Computed values

| compound | symmetry | theory | highest phonon frequency [cm-1] | highest longitudinal phonon frequency at gamma [cm-1] | mean phonon frequency [cm-1] | Debye temperature of the mean phonon frequency [K] | widest phonon gap [cm-1] | zero point energy [meV/atom] |
|---|---|---|---|---|---|---|---|---|
| NaTiSi2O6 | P-1 | r2SCAN+U | 1151 | 1149 | 471 | 904 | 101 | 87.6 |